DFT results

Calculations on C9H21Bi (space group Pc, No. 7) with r2SCAN+rVV10 yield an elastic constant (C11) of 15.3 GPa, an elastic constant (C12) of 5.8 GPa, an elastic constant (C13) of 7.2 GPa, an elastic constant (C22) of 15.4 GPa, an elastic constant (C23) of 6.3 GPa and an elastic constant (C33) of 14.5 GPa.